{"compound": "O6PaTlW", "space_group": "Imma", "method": "DFT (r2SCAN)", "hole mass (along b) [m_e]": 1.3, "hole mass (along a) [m_e]": 2.2, "hole mass (along c) [m_e]": 8.9}